crystal  space group  functional  result
gadolinium gallium oxide (GdGaO3)  #12  SevenNet-l3i5 (machine-learned potential)  volume of the unit cell (20 atoms) 281.1 Å³
Zn2Sb2O7  #12  DFT-r2SCAN  conventional cell volume (22 atoms) 312.7 Å³
lithium gallium telluride (LiGaTe2)  #166  DFT (LDA)  unit cell volume (hexagonal axes, 12 atoms) 276.7 Å³
ScMn2Pd8  C2/m  DFT-r2SCAN  unit cell volume 335.1 Å³; number of atoms in the cell 22